First-principles data

- monoclinic Ni4Co3V9B18N18Cl32 in Cm: r²SCAN+rVV10 (remark: the magnetic order is undecided) total spin moment 10.00 μB/formula unit
- triclinic C8H12Cl4N4O2V2 in P-1: r²SCAN+D3(BJ) total spin moment 2.00 μB/formula unit
- rhombohedral ZnHfO3 in R3c: r²SCAN total spin moment 0.00 μB/formula unit
- hexagonal Y6MnAs2 in P-62m: GGA-PBEsol total spin moment 0.11 μB/formula unit
- YMoF6 in R-3: r²SCAN+U total spin moment 0.00 μB/formula unit
- tetragonal HgZnSn2P4 in I-4: r²SCAN total spin moment 0.00 μB/formula unit
- cubic NpRu2 in Fd-3m: r²SCAN (remark: doubtful) total spin moment 2.38 μB/formula unit
- rhombohedral TlPbCl3 in R3c: r²SCAN+rVV10 total spin moment 0.00 μB/formula unit